Calculated properties

crystal & space group & method & result \\
\hline
MgZn3S3Se & R3m & PET-OMat-S (machine-learned potential) & cell volume (hexagonal axes, 24 atoms) 522.4 Å³ \\
Fe₂Rh₃Si & P4/nmm & r2SCAN & volume of the conventional unit cell 157.2 Å³; number of atoms in the cell 12 \\
wurtzite boron phosphide & - & PBEsol & cell volume (4 atoms) 46.20 Å³ \\
SrLa₃Au₂ & Pmc2₁ & r2SCAN & unit cell volume (Z = 2) 376.4 Å³; volume per atom 31.37 Å³ \\
ZrV₃S₅Te₃ & P3m1 & rev-vdW-DF2 & volume of the unit cell 250.3 Å³; number of formula units Z 1; volume per atom 20.86 Å³ \\
KNa₂PO₄ & Pna2₁ & r2SCAN & unit cell volume (32 atoms) 443.2 Å³ \\
Ta₂W₂Nb & I4mm & MACE-MPA-0 (machine-learned potential) & unit cell volume 173.2 Å³; number of atoms in the cell 10 \\
Li₂BaPt₂ & I4/mmm & r2SCAN & unit cell volume (10 atoms) 208.3 Å³; volume per atom 20.83 Å³ \\
Rh₂Sb & Pnma & PBE & conventional cell volume (12 atoms) 197.0 Å³ \\
Hf₄Nb₄Mo & I4/mmm & r2SCAN & unit-cell volume (18 atoms) 349.4 Å³; volume per atom 19.41 Å³ \\
CaZr₂Ru₂ & I4/mmm & HSE06 & unit cell volume 218.8 Å³; number of formula units Z 2 \\
Zr₄CoPd & P4/mmm & MACE-MPA-0 (machine-learned potential) & volume of the unit cell (6 atoms) 116.4 Å³ \\
simple cubic tin & - & CHGNet 0.3.0 (machine-learned potential) & unit-cell volume 31.15 Å³; number of atoms in the cell 1 \\
AgSiTe₂ & P2₁/c & r2SCAN+rVV10 & volume of the conventional unit cell (Z = 8) 944.3 Å³; volume per atom 29.51 Å³ \\
NaZnSO₄F & C2/c & SevenNet-l3i5 (machine-learned potential) & cell volume V (Z = 4) 389.9 Å³; volume per atom 12.19 Å³ \\
BeCN₂ & I-4m2 & r2SCAN & cell volume V 75.81 Å³; number of atoms in the cell 8 \\
MgCdSb₂ & R3m & r2SCAN+rVV10 & conventional cell volume (hexagonal axes) 388.4 Å³; number of formula units Z 3 \\
Rb₂SiSb₂ & Ibam & MACE-MPA-0 (machine-learned potential) & volume of the unit cell 792.0 Å³; number of formula units Z 4; volume per atom 39.60 Å³ \\
YCo₂Ge₂ & I4/mmm & r2SCAN & cell volume V 155.2 Å³; number of atoms in the cell 10 \\
KP₃S₂ & P2₁/m & r2SCAN & cell volume 309.8 Å³; number of atoms in the cell 12; volume per atom 25.82 Å³ \\
lautite (CuAsS) & Pnma & PBE & unit cell volume 240.7 Å³; number of atoms in the cell 12; volume per atom 20.06 Å³ \\
Ba3AlSnF5 & R-3m & LDA & cell volume V (hexagonal axes, 60 atoms) 1246 Å³ \\
CuAl4 & R-3m & PET-OMAD-S (machine-learned potential) & unit cell volume (hexagonal axes) 225.2 Å³; number of formula units Z 3 \\
FeB-type manganese monoboride & Pnma & TM & unit cell volume 65.66 Å³; number of atoms in the cell 8; volume per atom 8.207 Å³ \\
MnCo₂Ge & Fm-3m & PBEsol & volume of the conventional unit cell (Z = 4) 182.1 Å³ \\
Cd₂Pb₂SSe₃ & P3m1 & LDA & cell volume V 242.0 Å³; number of atoms in the cell 8 \\
NdIr₂ & Fd-3m & PBE+D3 & unit cell volume (Z = 8) 442.3 Å³ \\
cubic CaSiO3 perovskite & Pm-3m & PBEsol & unit cell volume (Z = 1) 46.08 Å³ \\
CsNa2LaI6 & R3 & PBEsol & volume of the conventional unit cell (hexagonal axes, Z = 3) 1313 Å³ \\
MoPt₃Zn₂ & P4/mmm & HSE06 & cell volume 87.12 Å³; number of atoms in the cell 6; volume per atom 14.52 Å³ \\
TaTiNb₂Zn₁₂ & I4/mmm & SevenNet-0 (machine-learned potential) & unit cell volume (Z = 2) 488.5 Å³ \\
Fr₂MgF₄ & I4/mmm & HSE06 & cell volume V 280.7 Å³; number of formula units Z 2 \\